[HSE06] InP(100)/ZnSe(100) interface, coincidence cell 2 (remark: this method missed its lab check): barrier height for electrons going from ZnSe to InP = -0.85 eV
[r²SCAN] IrGe2 (Pnnm, No. 58): V/N = 17 A^3/atom
[mBEEF] IrPb2 (Fm-3m, No. 225): density of states within about 0.4 eV of the Fermi energy = 0.419 states/eV per atom
[r2SCAN+rVV10] alpha-Bi4(P2Se6)3: hole effective mass at 4° from the a axis = 1.0 m0, m*_h,b = 3.4 m0, m_h at 4° to the (001) plane normal = 4.3 m0
[PBEsol] NbCo3 (P63mc, No. 186): lattice constant c = 15.215 Å
[r2SCAN+rVV10] AlSb2Te2BrCl4 (C2/c, No. 15): shear modulus μ = 12.4 GPa, modulus of elasticity = 31.5 GPa, Poisson ratio = 0.27, density ρ = 4.29 g/cm^3, B = 22.6 GPa, universal elastic anisotropy (A_U) = 1.3
[SevenNet-0 (machine-learned potential)] Sr4Cd4SiGe3 (I4mm, No. 107): lowest optical phonon frequency at Γ (imaginary shown as negative) = 42.11 cm⁻¹
[HSE06] Na3Ca2EuBiSb2 (Amm2): calculated bandgap = 1.1 eV
[r2SCAN+U and HSE06] Li2GeVO5 (P4/nmm, No. 129): wavenumber ν̃ of the most intense IR line = 730 cm⁻¹, highest infrared intensity among the vibrational modes = 2035 km/mol, sum of infrared (IR) band intensities = 6052 km/mol, max. polar LO freq. = 994 cm⁻¹
[PBEsol+DMFT at 600 K with a fixed double counting, paramagnetic] Mn3ZnC (Pm-3m): band gap of the paramagnetic state from DMFT = 0.0 eV, largest unscreened (instantaneous) local moment along one axis within DMFT = 3.09 Bohr magnetons, largest long-time local moment (z component, paramagnetic DMFT) = 2.71 Bohr magnetons
[r2SCAN-L] MnPtCoGe (F-43m, No. 216): V/N = 14 A^3/atom
[PBEsol] FeCu3C6N6 (P-31m, No. 162), -1.5% biaxial strain in the (11-20) plane, other dimensions held: density of states within about 0.4 eV of the Fermi energy = 0.484 states/eV per atom, DOS spin polarization near E_F = -31.94 %, largest local magnetic moment (spin contribution) = 0.472 Bohr magnetons